DFT results

Within derived from HSE06 and from the Bethe-Salpeter equation (on r2SCAN's bands), PaYBa₂O₆ [R3̄] is found to have a spectral position EX of the lowest singlet exciton based on the HSE06 minimum direct gap and the exciton binding energy of 4.13 eV.

Within derived from HSE06 and from the Bethe-Salpeter equation (on r2SCAN's bands), W₂ScCsO₈ [P3̄m1] is found to have a spectral position EX of the lowest singlet exciton based on the HSE06 minimum direct gap and the exciton binding energy of 3.87 eV.